Calculated properties

Task: estimate the r²SCAN with the coupling to phonons result for Tb3Ag3Ga8 (Immm).
Answer: electronic specific heat coefficient γ calculated with r2SCAN 7.68 mJ/(mol K²)

Task: estimate the r²SCAN result for Sn2ClF3 (P213) (remark: without LO-TO splitting).
Answer: highest optical phonon frequency at Γ 429 cm-1

Q: What does r²SCAN+rVV10 give for TaCuF₈ (C222₁, orthorhombic)?
A: The volume per atom is 13.3 Å3/atom.

Task: estimate the MGGAC result for BeZn3Se4 (Pm) (+1.6% biaxial strain in the (010) plane).
Answer: computed energy gap 3.02 eV

Task: estimate the r²SCAN+U result for CoCu₆F₁₂ (P1̄, triclinic).
Answer: modulus of rigidity (G) 24.2 GPa, modulus of elasticity 65.7 GPa, negative ratio of transverse to axial strain 0.36, density ρ 5.01 g/cc, K 75.2 GPa and universal elastic anisotropy index 1.2

Q: What does r²SCAN give for Gd₂Si₄CN₆ (P2₁/c, monoclinic)?
A: The elastic constant C44 is 109 GPa, the elastic constant C55 is 117 GPa, the elastic constant C66 is 95.4 GPa, the elastic constant C15 is -12.7 GPa, the elastic constant C25 is 10.8 GPa and the elastic constant C35 is -7.9 GPa.

Task: estimate the r²SCAN result for a Hg atom occupying a Tl lattice site (Hg_Tl) (6-fold site) in Tl₅Nb₂S₄Cl₉ (Immm, orthorhombic) (1/10 substitution).
Answer: energy of substitution 2.00 eV

Task: estimate the r²SCAN result for Ca2Pt3AgZn4 (P-4m2).
Answer: modulus of rigidity (G) 22.7 GPa, modulus of elasticity 63.3 GPa, negative ratio of transverse to axial strain 0.39, density ρ 9.21 g/cc, K 94.3 GPa and universal elastic anisotropy index 0.48

Q: What does r²SCAN give for InTiHf₂B (P4/mmm, tetragonal)?
A: The N(EF) including spin-orbit coupling is 0.15 per eV per atom.

Q: What does r²SCAN+rVV10 give for In4SnSe8 (P-4)?
A: The bulk modulus B is 29 GPa.

Q: What does r²SCAN with HSE06 band edges give for S on N's site in SrNH (Pnma) (in the growth that favours it most) (remark: further charges may be stable)?
A: The E_f(q = -1, EF = E_VBM) is 4.42 eV.

Task: estimate the r²SCAN result for GaMn₂YC (Cmcm, orthorhombic).
Answer: bulk modulus B 94 GPa